{"compound": "tetragonal TiTaBi₂", "space_group": "P4/nmm, no. 129", "method": "r2SCAN+rVV10", "unit cell volume [Å³]": 195.5, "number of atoms in the cell": 8}
{"compound": "orthorhombic InB₇N₈", "space_group": "Imm2, no. 44", "method": "rev-vdW-DF2", "cell volume V (32 atoms) [Å³]": 327.1}
{"compound": "rhombohedral HgSnBi₂", "space_group": "R3m, no. 160", "method": "r2SCAN+rVV10", "cell volume V (hexagonal axes, 12 atoms) [Å³]": 454.1, "volume per atom [Å³]": 37.84}
{"compound": "cubic WTcRuGa", "space_group": "F4̄3m, no. 216", "method": "r2SCAN", "cell volume V [Å³]": 229.4, "number of formula units Z": 4, "volume per atom [Å³]": 14.34}
{"compound": "trigonal ReMoSe₂S₂", "space_group": "P3m1, no. 156", "method": "PBE+D3(BJ)", "conventional cell volume [Å³]": 108.8, "number of formula units Z": 1, "volume per atom [Å³]": 18.13}
{"compound": "cubic W₃Mn", "space_group": "Pm3̄n, no. 223", "method": "r2SCAN", "cell volume [Å³]": 121.2, "number of formula units Z": 2}
{"compound": "C7H7NO5S", "space_group": "P-1", "method": "r2SCAN+rVV10", "unit cell volume (42 atoms) [Å³]": 417.9}
{"compound": "rhombohedral Pb₃SnS₄", "space_group": "R3̄m, no. 166", "method": "PET-MAD-S 1.6 (machine-learned potential)", "volume of the conventional unit cell (hexagonal axes, Z = 3) [Å³]": 631.0, "volume per atom [Å³]": 26.29}
{"compound": "orthorhombic NaPd₂InO₆", "space_group": "Cmcm, no. 63", "method": "r2SCAN", "volume of the conventional unit cell [Å³]": 568.8, "number of atoms in the cell": 40}
{"compound": "body-centered cubic Mo", "method": "LDA", "unit cell volume (2 atoms) [Å³]": 30.12, "volume per atom [Å³]": 15.06}
{"compound": "C15 LuFe2", "space_group": "Fd-3m", "method": "PBE", "cell volume [Å³]": 364.1, "number of formula units Z": 8, "volume per atom [Å³]": 15.17}
{"compound": "Sn2InTe4", "space_group": "P2/m", "method": "r2SCAN", "unit-cell volume (7 atoms) [Å³]": 231.3, "volume per atom [Å³]": 33.05}
{"compound": "rutile NbO₂", "method": "BLYP", "unit-cell volume (Z = 2) [Å³]": 73.99}
{"compound": "orthorhombic Na₂CoMnO₄", "space_group": "Imma, no. 74", "method": "r2SCAN", "cell volume V (32 atoms) [Å³]": 312.6}
{"compound": "AgCdVO4", "space_group": "I-4", "method": "r2SCAN", "cell volume V (14 atoms) [Å³]": 236.2, "volume per atom [Å³]": 16.87}
{"compound": "Ba4ScO4", "space_group": "I4/m", "method": "PBEsol", "cell volume [Å³]": 372.6, "number of formula units Z": 2, "volume per atom [Å³]": 20.70}